Simulation summary

* PdBrCl in No. 2: optB86b-vdW volume of the unit cell 151.2 Å³, number of formula units Z 2
* WMnO4 in No. 65: SevenNet-l3i5 (machine-learned potential) cell volume V (Z = 2) 145.0 Å³, volume per atom 12.08 Å³